Computed values

Calculations on Ca2ZnIn3 intermetallic (Pmm2) with r2SCAN yield a cell volume V of 152.8 Å³, a number of formula units Z of 1 and a volume per atom of 25.46 Å³.